Computed values

We ran r2SCAN+rVV10 on non-crystalline 34.1In$_2$O$_3$-45ZnO-20.9Ga$_2$O$_3$ (mol%) (remark: a learned potential made the glass) and found that its dens. is 6.130 g/cm^3, its E is 106.472 GPa, its mean cationic coordination number ⟨CN⟩ is 4.948, its avg. bond length is 2.053 Å and its formation energy relative to the pure elements is -1.783 eV per atom.
When Sc2PdS (space group Cmcm) is calculated with r2SCAN+rVV10, the crystallographic density D$_x$ is 5.21 g/cm^3, the signed distance to the hull of all other phases (positive above) is 40 meV/atom, the cohesive energy (E$_{coh}$) is 5.48 eV per atom and the electronic density of states at the Fermi level N(E$_F$) is 0.48 per eV per atom.
We ran HSE06 on ScTaO4 (space group C2/m) and found that its crystallographic density D$_x$ is 5.889 g/cm^3, its nearest-neighbor distance averaged over all atoms is 1.931 Å, its cell length a is 12.88 Å, its b-axis length is 3.896 Å, its c lattice constant is 6.817 Å and its conventional unit-cell parameter β is 107.2 °.
When TbPoF (space group P213) is calculated with r²SCAN, the crystallographic density D$_x$ is 9.14 g/cm^3 and the signed distance to the hull of all other phases (positive above) is 105 meV/atom.
We ran r2SCAN+U on B$_2$BaCuO$_5$ (space group C2, monoclinic) and found that its crystallographic density D$_x$ is 4.24 g/cm^3 and its signed distance to the hull of all other phases (positive above) is 13 meV/atom.
We ran r2SCAN+rVV10 on non-crystalline 57.5In$_2$O$_3$-42.5ZnO (mol%) (remark: a learned potential made the glass) and found that its dens. is 6.569 g/cm^3, its E is 99.711 GPa, its mean cationic coordination number ⟨CN⟩ is 5.198, its avg. bond length is 2.117 Å and its formation energy relative to the pure elements is -1.707 eV per atom.
We ran rVV10 on Cl$_3$H$_2$ (space group Fdd2, orthorhombic) and found that its crystallographic density D$_x$ is 1.924 g/cm^3, its b-axis length is 22.95 Å and its c lattice constant is 13.86 Å.
When non-crystalline 25Ga$_2$O$_3$-33.3SnO$_2$-13.9In$_2$O$_3$-27.8ZnO (mol%) is calculated with r2SCAN+rVV10 (remark: a learned potential made the glass), the mass density ρ$_m$ is 5.97 g/cm^3.
When non-crystalline Sb$_{11}$Te$_{89}$ is calculated with r2SCAN+rVV10, the dens. is 5.867 g/cm^3, the E is 20.311 GPa, the mean coordination number is 2.369, the avg. bond length is 2.875 Å and the formation energy relative to the pure elements is 0.094 eV per atom.
When Ba3BN3 (space group P4/mmm) is calculated with r²SCAN (remark: elastically unstable), the crystallographic density D$_x$ is 5.23 g/cm^3.
When SrCoO2F (space group P-1) (no spin) is calculated with r2SCAN+U, the crystallographic density D$_x$ is 5.18 g/cm^3.
We ran r2SCAN+U on pyrophanite (MnTiO3) (space group R-3) and found that its crystallographic density D$_x$ is 4.59 g/cm^3 and its signed distance to the hull of all other phases (positive above) is -32 meV/atom. As measured, it has a density of 4.5 g/cm³ (ilmenite).